{"compound": "ULi₄O₅", "space_group": "I4/m", "method": "HSE06 hybrid DFT", "calculated direct band gap [eV]": 4.200}
{"compound": "CdSiAs₂", "space_group": "P4̄m2", "lab value": "CdSiAs2 (chalcopyrite, I-42d): band gap 1.55 eV (298 K, direct)", "method": "HSE06 hybrid DFT", "remark": "doubtful", "calculated direct band gap [eV]": 0.295}
{"compound": "IAtCl₂", "space_group": "P1̄", "system": "under an applied pressure of 1.5 GPa", "method": "HSE06+D3", "calculated direct band gap [eV]": 1.257}
{"compound": "PdRb₂S₂", "space_group": "Immm", "system": "ε_[100] = -0.5%, uniaxial", "method": "r2SCAN+SOC", "calculated direct band gap [eV]": 1.832}
{"compound": "YF3", "space_group": "P-3c1", "method": "HISS+SOC", "calculated direct band gap [eV]": 11.22}
{"compound": "HfCaF₆", "space_group": "C2/m", "method": "DFT-LDA", "calculated direct band gap [eV]": 7.375}
{"compound": "CaZrSn2O7", "space_group": "C2", "method": "DSH", "calculated direct band gap [eV]": 6.240}
{"compound": "α-KBH₄", "space_group": "F4̄3m", "method": "r2SCAN meta-GGA", "calculated direct band gap [eV]": 6.795}
{"compound": "Hg2Zn2STe3", "space_group": "Pm", "method": "M06-SX", "calculated direct band gap [eV]": 0.346}
{"compound": "As₂S₃", "space_group": "P1̄", "system": "ε_[010] = +0.5%, uniaxial", "lab value": "unstrained As2S3 (phase not stated): smallest direct gap 2.9 eV (single crystal, 10 K, strong direct-transition edge, optical absorption)", "method": "HSE06+D3", "calculated direct band gap [eV]": 3.075, "strain-induced change in total energy [meV atom⁻¹]": 0.049, "uniaxial tensile stress (negative in compression) [GPa]": 0.093}
{"compound": "GaSc₄YN₆", "space_group": "P3m1", "system": "at the lattice parameters of YSc₄InN₆", "method": "HSE06 hybrid DFT", "calculated direct band gap [eV]": 2.229, "Hill shear modulus [GPa]": 93.09, "VRH Young's modulus [GPa]": 236.7, "C11 [GPa]": 350.1, "C12 [GPa]": 107.9, "C13 [GPa]": 60.10}
{"compound": "C4H6N2S2Sn", "space_group": "Pmmn", "system": "at 4 GPa", "method": "r2SCAN+D3(BJ)", "calculated direct band gap [eV]": 3.838}